Simulation summary

Cs<sub>2</sub>RbAsF<sub>6</sub> (space group Fm-3m, cubic), -0.8% uniaxial strain along [110] by r2SCAN meta-GGA -> energy relative to the unstrained structure 0.107 meV/atom, uniaxial stress σ (positive in tension) -0.195 GPa
Ti<sub>6</sub>SeO<sub>5</sub> (space group P-62m, hexagonal), +2% biaxial strain in the (10-10) plane by r²SCAN+rVV10 -> energy relative to the unstrained structure 11.78 meV/atom, average in-plane stress (σ<sub>xx</sub> + σ<sub>yy</sub>)/2 (tensile > 0) 8.534 GPa
C16 Al<sub>2</sub>Cu, -0.75% uniaxial strain along [100] by EAM (force field) -> energy relative to the unstrained structure 0.400 meV/atom, uniaxial stress σ (positive in tension) -1.163 GPa
M-type LuTaO<sub>4</sub> (space group C2/c, monoclinic), -1.5% uniaxial strain along [001] by optPBE-vdW -> energy relative to the unstrained structure 2.415 meV/atom, uniaxial stress σ (positive in tension) -4.024 GPa
MgFePt<sub>2</sub> (space group P4/mmm, tetragonal), -0.5% biaxial strain in the (001) plane by EAM (force field) (remark: doubtful: it relaxed to a cell whose proportions differ from the given one's by over 8%) -> energy relative to the unstrained structure 0.348 meV/atom, average in-plane stress (σ<sub>xx</sub> + σ<sub>yy</sub>)/2 (tensile > 0) -0.734 GPa
K<sub>2</sub>Na<sub>2</sub>TiTe<sub>4</sub> (space group C222, orthorhombic), +2% biaxial strain in the (100) plane, other dimensions held by r2SCAN meta-GGA -> energy relative to the unstrained structure 1.628 meV/atom, average in-plane stress (σ<sub>xx</sub> + σ<sub>yy</sub>)/2 (tensile > 0) 0.309 GPa
MnFe<sub>3</sub> (space group Pmma, orthorhombic), +4.5% uniaxial strain along [100] by PET-OMat-S (machine-learned potential) -> energy relative to the unstrained structure 14.54 meV/atom, uniaxial stress σ (positive in tension) 9.155 GPa
Gd<sub>4</sub>PtHg<sub>2</sub>Ga (space group Pmmm, orthorhombic), -1.5% uniaxial strain along [010] by SevenNet-l3i5 (machine-learned potential) -> energy relative to the unstrained structure 0.583 meV/atom, uniaxial stress σ (positive in tension) -0.498 GPa
GaAl3SbAs3 (space group P3m1), -1.2% biaxial strain in the (0001) plane by r2SCAN meta-GGA -> energy relative to the unstrained structure 3.607 meV/atom, average in-plane stress (σ<sub>xx</sub> + σ<sub>yy</sub>)/2 (tensile > 0) -1.972 GPa
In<sub>3</sub>Ga<sub>4</sub>P<sub>3</sub>Sb<sub>4</sub> (space group R3m, rhombohedral), +1.5% uniaxial strain along [0001] by r2SCAN meta-GGA -> energy relative to the unstrained structure 2.101 meV/atom, uniaxial stress σ (positive in tension) 1.648 GPa
Sr<sub>2</sub>Au<sub>3</sub>Ge (space group R-3m, rhombohedral), +1.5% biaxial strain in the (0001) plane by DFT (PBEsol) (remark: doubtful) -> energy relative to the unstrained structure 4.056 meV/atom
Sn<sub>2</sub>Sb<sub>2</sub>Te<sub>3</sub>S<sub>2</sub> (space group Cm, monoclinic), -4.5% biaxial strain in the (100) plane, other dimensions held by DFT-LDA -> energy relative to the unstrained structure 49.45 meV/atom, average in-plane stress (σ<sub>xx</sub> + σ<sub>yy</sub>)/2 (tensile > 0) -6.416 GPa
Ru<sub>3</sub>Pt<sub>2</sub>NiAl<sub>2</sub> (space group P4/mmm, tetragonal), +3.6% shear strain between [001] and [110] by PET-MAD-S 1.6 (machine-learned potential) -> energy relative to the unstrained structure 8.976 meV/atom, shear stress component 5.958 GPa
Sr<sub>3</sub>Ca<sub>3</sub>HfO<sub>8</sub> (space group C2/m, monoclinic), +2% uniaxial strain along [001], other dimensions held by r2SCAN meta-GGA -> energy relative to the unstrained structure 3.165 meV/atom, uniaxial stress σ (positive in tension) 3.406 GPa
InAl<sub>3</sub>As<sub>3</sub>P (space group Amm2, orthorhombic), +3% shear strain between [100] and [001] by GFN1-xTB (tight binding) (remark: doubtful: the cells may differ in a second way, such as a distortion that only some of them made, so their differences needn't come from the stated change) -> energy relative to the unstrained structure -5.366 meV/atom, shear stress component 0.169 GPa
wolframite-type NiWO<sub>4</sub>, +1% biaxial strain in the (010) plane by SevenNet-0 (machine-learned potential) -> energy relative to the unstrained structure 1.433 meV/atom, average in-plane stress (σ<sub>xx</sub> + σ<sub>yy</sub>)/2 (tensile > 0) 2.037 GPa
Sr<sub>5</sub>MgS<sub>6</sub> (space group C2/m, monoclinic), +2.4% uniaxial strain along [010], other dimensions held by r2SCAN meta-GGA -> energy relative to the unstrained structure 4.392 meV/atom, uniaxial stress σ (positive in tension) 2.197 GPa
Ag<sub>3</sub>PS<sub>4</sub> (space group I-42m, tetragonal), -3% biaxial strain in the (001) plane by PET-MAD-S 1.6 (machine-learned potential) -> energy relative to the unstrained structure 6.079 meV/atom, average in-plane stress (σ<sub>xx</sub> + σ<sub>yy</sub>)/2 (tensile > 0) -1.540 GPa
Sc6Bi2SbTe3 (space group C2/m), -4.5% biaxial strain in the (001) plane by PET-MAD-S 1.6 (machine-learned potential) -> energy relative to the unstrained structure 31.62 meV/atom, average in-plane stress (σ<sub>xx</sub> + σ<sub>yy</sub>)/2 (tensile > 0) -4.499 GPa
GaAl<sub>4</sub>N<sub>2</sub>P<sub>3</sub> (space group I-4m2, tetragonal), +0.8% biaxial strain in the (001) plane by r2SCAN meta-GGA -> energy relative to the unstrained structure 1.097 meV/atom, average in-plane stress (σ<sub>xx</sub> + σ<sub>yy</sub>)/2 (tensile > 0) 1.385 GPa
delafossite AgInO<sub>2</sub> (space group R-3m, rhombohedral), +2.4% uniaxial strain along [1-100] by optB86b-vdW -> energy relative to the unstrained structure 3.336 meV/atom, uniaxial stress σ (positive in tension) 3.026 GPa
fluorite CaF<sub>2</sub>, +1.5% uniaxial strain along [110], other dimensions held by PET-OMat-S (machine-learned potential) -> energy relative to the unstrained structure 1.247 meV/atom, uniaxial stress σ (positive in tension) 1.845 GPa
Li<sub>3</sub>Ag<sub>2</sub>Cu (space group Amm2, orthorhombic), -3% biaxial strain in the (001) plane by r²SCAN+rVV10 (remark: doubtful) -> energy relative to the unstrained structure 8.076 meV/atom
NaCaLaF6 (space group P3), -3% biaxial strain in the (0001) plane, other dimensions held by PET-OMat-S (machine-learned potential) -> energy relative to the unstrained structure 12.91 meV/atom, average in-plane stress (σ<sub>xx</sub> + σ<sub>yy</sub>)/2 (tensile > 0) -5.384 GPa